Simulation summary

Crystal  Symmetry  Theory  Calculated bandgap [eV]
Ag2 Ce1 F8 Zn1  P$\bar{1}$, no. 2  HSE  1.90